Calculated properties

Formula & Space group & System & Theory & Remark & Result \\
\hline
BaMnSe2 & P2_1/c & T = 300 K & r2SCAN+rVV10 & - & phonon thermal conductivity 1.5 W/mK; κ_lat without phonon-isotope scattering 1.6 W/mK; κph with boundary scattering for 100 nm grains 1.2 W/mK; lattice heat diffusivity 1.2 mm²/s; volumetric specific heat at constant volume 1.29 MJ/(m³ K); heat-capacity-weighted mean anharmonic linewidth relative to frequency (%) 2.1 \\
MgZnSi2As4 & I-4 & T = 300 K & r²SCAN & - & phonon thermal conductivity 16 W/mK; κ_lat without phonon-isotope scattering 17 W/mK; κph with boundary scattering for 100 nm grains 6.2 W/mK; lattice heat diffusivity 9.9 mm²/s; volumetric specific heat at constant volume 1.65 MJ/(m³ K); heat-capacity-weighted mean anharmonic linewidth relative to frequency (%) 0.62 \\
YMgInS4 & Imma & T = 600 K & r²SCAN & - & lattice contribution to the thermal conductivity parallel to a 3.2 W/mK; b-direction phonon thermal conductivity kph 3.2 W/mK; lattice thermal conductivity along [001] 2.9 W/mK \\
KMnBr3 & Pnma & T = 300 K & r2SCAN+U+rVV10 & - & phonon thermal conductivity 0.88 W/mK; κ_lat without phonon-isotope scattering 0.88 W/mK; κph with boundary scattering for 100 nm grains 0.78 W/mK; lattice heat diffusivity 0.61 mm²/s; volumetric specific heat at constant volume 1.44 MJ/(m³ K); heat-capacity-weighted mean anharmonic linewidth relative to frequency (%) 4.7 \\
Li2Sn(OH)6·2H2O & P2_1/c & T = 300 K & r2SCAN+rVV10 & - & lattice contribution to the thermal conductivity parallel to a 7.7 W/mK; lattice thermal conductivity along [001] 7.1 W/mK \\
Sr2GeSe2S2 & Ama2 & T = 300 K & r2SCAN+rVV10 & - & lattice contribution to the thermal conductivity parallel to a 1.1 W/mK; b-direction phonon thermal conductivity kph 1.1 W/mK; lattice thermal conductivity along [001] 1.1 W/mK \\
marcasite FeTe2 & Pnnm & at 600 K & r²SCAN & - & phonon thermal conductivity 9.0 W/mK; κ_lat without phonon-isotope scattering 9.3 W/mK; κph with boundary scattering for 100 nm grains 6.1 W/mK; lattice heat diffusivity 4.7 mm²/s; volumetric specific heat at constant volume 1.92 MJ/(m³ K); heat-capacity-weighted mean anharmonic linewidth relative to frequency (%) 1.0 \\
Ca2N2F & C2/c & at 300 K & r²SCAN & metallic, and in good metals electrons carry most of the heat; the lattice part leaves out scattering by electrons, so may be too high & phonon thermal conductivity 7.8 W/mK; κ_lat without phonon-isotope scattering 7.9 W/mK; κph with boundary scattering for 100 nm grains 5.6 W/mK; lattice heat diffusivity 3.5 mm²/s; volumetric specific heat at constant volume 2.26 MJ/(m³ K); heat-capacity-weighted mean anharmonic linewidth relative to frequency (%) 1.4 \\